Computed values

We ran rev-vdW-DF2 on Ba5 Ga1 [P4/mmm] and found that its conventional cell volume (Z = 1) is 311.8 Å³. When ZnFe2GeN4 [Pc] is calculated with r²SCAN, the unit cell volume (80 atoms) is 899.2 Å³. When Hf4PtCo [P4/mmm] is calculated with MACE-MPA-0 (machine-learned potential), the unit cell volume is 112.0 Å³ and the number of atoms in the cell is 6. When Ti5NbZn4 [P4/mmm] is calculated with r²SCAN, the unit cell volume (10 atoms) is 159.0 Å³ and the volume per atom is 15.90 Å³. When Co2 Ge6 Ni1 [P-3m1] is calculated with SevenNet-0 (machine-learned potential), the cell volume (Z = 1) is 138.6 Å³ and the volume per atom is 15.40 Å³. When Sn3InN [Pm-3m] is calculated with HISS, the unit cell volume (Z = 1) is 108.9 Å³ and the volume per atom is 21.77 Å³. When Hf2 Mg1 O5 [Cmcm] is calculated with GGA-PBEsol, the unit cell volume (Z = 4) is 418.1 Å³. We ran revPBE on In1 Sb1 [C2/m] and found that its unit cell volume (Z = 2) is 117.2 Å³. We ran r²SCAN on B6 Mg3 Ni20 [Fm-3m] and found that its conventional cell volume is 1146 Å³ and its number of formula units Z is 4. We ran AM05 on TaMn2Ga [Fm-3m] and found that its conventional cell volume is 206.0 Å³ and its number of atoms in the cell is 16. We ran r²SCAN on In1 O1 [P6₃/mmc] and found that its volume of the unit cell is 131.8 Å³, its number of formula units Z is 4 and its volume per atom is 16.47 Å³. We ran r2SCAN+D4 on C₂H₂NI [Cm] and found that its unit cell volume (24 atoms) is 391.2 Å³ and its volume per atom is 16.30 Å³. We ran r²SCAN on As3 Ga1 Pa1 Rh6 [P-6m2] and found that its volume of the conventional unit cell (Z = 1) is 171.1 Å³. When 3R-NbSe₂ is calculated with HSE06+D3(BJ), the cell volume V (hexagonal axes) is 181.9 Å³ and the number of atoms in the cell is 9. We ran r²SCAN on Ca6 Ge1 O8 [Fm-3m] and found that its unit cell volume is 830.4 Å³ and its number of atoms in the cell is 60. When C1 Li1 Y1 [P-6m2] is calculated with HSE, the cell volume is 40.35 Å³ and the number of formula units Z is 1. We ran rigid-ion Morse (force field) on Ge1 O8 Si1 Zr2 [Imm2] and found that its unit cell volume is 520.1 Å³ and its number of formula units Z is 4. We ran r²SCAN on NiFeN [P4/mmm] and found that its cell volume is 29.22 Å³ and its number of formula units Z is 1. When Ca1 Mg1 Mo2 N6 [P1] is calculated with PET-OMAD-S (machine-learned potential), the unit cell volume is 138.3 Å³, the number of atoms in the cell is 10 and the volume per atom is 13.83 Å³. When H2Mg2SiO5 [Imm2] is calculated with GGA-PBEsol, the cell volume (40 atoms) is 462.7 Å³ and the volume per atom is 11.57 Å³. We ran optB88-vdW on Pt1 Se1 [P4₂/mmc] and found that its unit-cell volume is 89.95 Å³ and its number of formula units Z is 2. We ran r²SCAN on Be1 Ga23 Nb5 O48 P1 [Cm] and found that its volume of the conventional unit cell (156 atoms) is 1741 Å³ and its volume per atom is 11.16 Å³. When Cu1 Mg1 Mn1 Pt1 [F-43m] is calculated with r2SCAN+rVV10 (remark: not the ground state), the unit-cell volume (16 atoms) is 233.0 Å³. We ran HSEsol on alpha-ZnSO₄ and found that its cell volume V (Z = 4) is 269.8 Å³ and its volume per atom is 11.24 Å³.